{"compound": "EuLaPd2As2", "space_group": "P-3m1, trigonal", "method": "GGA-PBEsol", "unit-cell volume [Å³]": 128.5, "number of formula units Z": 1, "volume per atom [Å³]": 21.42}
{"compound": "ordered HgSe0.25Te0.5S0.25", "space_group": "Pm, monoclinic", "method": "PET-OMat-S (machine-learned potential)", "volume of the unit cell [Å³]": 261.5, "number of atoms in the cell": 8}